Computed values

GaCaSb2 (Cm) | r²SCAN | cell volume V 4731 Å³ | number of atoms in the cell 160 | volume per atom 29.57 Å³
La6AlTe5 (C2/m) | r2SCAN+rVV10 | cell volume V 812.4 Å³ | number of formula units Z 2 | volume per atom 33.85 Å³